DFT results

r2SCAN meta-GGA gives BaMnRuP2 (space group Cmme) a unit cell volume of 404.2 Å³ and a number of formula units Z of 4.

GGA-PBEsol predicts that B2 rhodium aluminide (space group Pm-3m) has a unit cell volume (Z = 1) of 26.24 Å³.

PET-OMAD-S (machine-learned potential) gives SnSbAs2 (space group Cm) a unit cell volume of 194.1 Å³, a number of atoms in the cell of 8 and a volume per atom of 24.27 Å³.

DFT-LDA predicts that AgSn intermetallic (space group R-3m) has a unit cell volume (hexagonal axes) of 123.8 Å³ and a number of atoms in the cell of 6.

WC predicts that Sc2RuCo (space group Fm-3m) has a unit cell volume of 244.7 Å³ and a number of atoms in the cell of 16.

SevenNet-l3i5 (machine-learned potential) predicts that Rb2SrCaAs2 (space group P-4m2) has a unit cell volume of 230.1 Å³, a number of formula units Z of 1 and a volume per atom of 38.35 Å³.

SevenNet-0 (machine-learned potential) predicts that ScGaO3 (scandium gallium oxide) (space group C2/m) has a unit cell volume of 243.2 Å³, a number of atoms in the cell of 20 and a volume per atom of 12.16 Å³.

GGA-PBEsol gives SrZnPF (space group P4/nmm) a unit cell volume (Z = 2) of 140.9 Å³.

HSE06 hybrid DFT predicts that TiFeMo (space group Imma) has a unit cell volume of 170.2 Å³ and a number of formula units Z of 4.

HSE06+D3 gives C2P4O4Se3 (space group C2/c) a unit cell volume (Z = 4) of 1060 Å³.

rev-vdW-DF2 predicts that ordered Sn0.5Ge0.5Se (space group P4/mmm) has a unit cell volume of 99.55 Å³ and a number of atoms in the cell of 4.

r2SCAN+rVV10 gives CsCuCd2Te3 (cesium copper cadmium telluride) (space group P222_1) a unit cell volume (Z = 2) of 480.1 Å³.

HSE06 hybrid DFT predicts that In4NP3 (space group R3m) has a unit cell volume (hexagonal axes) of 551.7 Å³ and a number of atoms in the cell of 24.

r2SCAN+rVV10 gives LiSr2Mg2N3 (lithium strontium magnesium nitride) (space group R-3m) a unit cell volume (hexagonal axes) of 391.0 Å³, a number of formula units Z of 3 and a volume per atom of 16.29 Å³.

r2SCAN+rVV10 predicts that Li2PbOsCl8 (lithium lead osmium chloride) (space group P-1) has a unit cell volume of 286.6 Å³ and a number of atoms in the cell of 12.

GGA-PBE gives KLiS2 (potassium lithium sulfide) (space group P3m1) a unit cell volume of 397.7 Å³, a number of formula units Z of 4 and a volume per atom of 24.86 Å³.

r2SCAN+rVV10 predicts that CsZnScS3 (cesium zinc scandium sulfide) (space group R3m) has a unit cell volume (hexagonal axes, Z = 3) of 422.5 Å³.

GGA-PBEsol predicts that Ga2AlAs3 (gallium aluminum arsenide) (space group I-4m2) has a unit cell volume (Z = 2) of 272.7 Å³ and a volume per atom of 22.73 Å³.

PET-MAD-S 1.6 (machine-learned potential) gives GePbSi2C3Sn (space group Cm) a unit cell volume of 255.1 Å³ and a number of atoms in the cell of 16.

r2SCAN+rVV10 predicts that CuAlSn2O6 (copper aluminum tin oxide) (space group Pc) has a unit cell volume (Z = 2) of 249.0 Å³ and a volume per atom of 12.45 Å³.

DFT-LDA gives Np2TaRh9 intermetallic (space group P-3m1) a unit cell volume of 176.8 Å³ and a number of atoms in the cell of 12.

GGA-PBEsol gives AlBi2FeO6 (space group R3) a unit cell volume (hexagonal axes, 30 atoms) of 351.8 Å³ and a volume per atom of 11.73 Å³.

GGA-PBE predicts that ScBiO3 (scandium bismuth oxide) (space group R3c) has a unit cell volume (hexagonal axes, 30 atoms) of 423.5 Å³.

GGA-PBEsol predicts that HfInZn intermetallic (space group P4/nmm) has a unit cell volume of 121.5 Å³ and a number of atoms in the cell of 6.

r2SCAN meta-GGA predicts that Er2Ni12As7 (space group P-6) has a unit cell volume (Z = 1) of 281.8 Å³ and a volume per atom of 13.42 Å³.

MACE-MPA-0 (machine-learned potential) predicts that VIr3 (space group Pmmn) has a unit cell volume of 112.2 Å³ and a number of formula units Z of 2.

PET-MAD-S 1.6 (machine-learned potential) predicts that Hf4ZrBN4 (space group I4/m) has a unit cell volume of 244.8 Å³ and a number of formula units Z of 2.

PET-OMat-S (machine-learned potential) predicts that LaTaSe4 (lanthanum tantalum selenide) (space group Cmc2_1) has a unit cell volume of 642.2 Å³ and a number of formula units Z of 4.

r2SCAN meta-GGA predicts that ordered MgP0.5As1.5 (space group Cmc2_1) has a unit cell volume of 584.6 Å³, a number of atoms in the cell of 24 and a volume per atom of 24.36 Å³.

vdW-DF-cx gives CoAgSb4 (space group P21/c) a unit cell volume of 274.1 Å³ and a number of atoms in the cell of 12.

r2SCAN+rVV10 gives Cs2KInCl6 (cesium potassium indium chloride) (space group Fm-3m) a unit cell volume of 1280 Å³, a number of formula units Z of 4 and a volume per atom of 32.01 Å³.

optB88-vdW predicts that RuC (ruthenium carbide) (space group Immm) has a unit cell volume of 87.49 Å³ and a number of atoms in the cell of 8.